Computed values

GaCr₂C [R-3m, #166]
functional: DFT-r2SCAN
C11: 259 GPa
C12: 93.7 GPa
C13: 73.1 GPa
C33: 290 GPa
C44: 82.9 GPa
C14: 13.2 GPa

YCo [R-3m]
functional: r2SCAN+rVV10
C11: 121 GPa
C12: 56.6 GPa
C13: 27.9 GPa
C33: 102 GPa
C44: 20.0 GPa
C14: 9.0 GPa

CrS₂O₈ [P1, #1]
functional: r2SCAN+U
C45: -0.6 GPa
C46: 0.6 GPa
C56: 1.7 GPa

InCu₂IrSc₄ [R-3m, #166]
functional: DFT-r2SCAN
C11: 163 GPa
C12: 86.5 GPa
C13: 58.6 GPa
C33: 194 GPa
C44: 40.1 GPa
C14: -9.3 GPa

CoMgGe [P4/nmm, #129]
functional: DFT-r2SCAN
C11: 174 GPa
C12: 45.2 GPa
C13: 47.9 GPa
C33: 167 GPa
C44: 42.6 GPa
C66: 84.2 GPa

EuGa2 [P6/mmm]
functional: DFT-r2SCAN
C11: 136 GPa
C12: 31.7 GPa
C13: 23.1 GPa
C33: 66.7 GPa
C44: 37.9 GPa

AlZn₂Cu₈ [C2/m, #12]
functional: DFT-r2SCAN
C44: 92.6 GPa
C55: 27.8 GPa
C66: 93.7 GPa
C15: -25.1 GPa
C25: 1.5 GPa
C35: 23.2 GPa

C₂₄H₃₆F₃NO₂ [P1, #1]
functional: r2SCAN+rVV10
C45: 1.5 GPa
C46: -0.9 GPa
C56: -1.6 GPa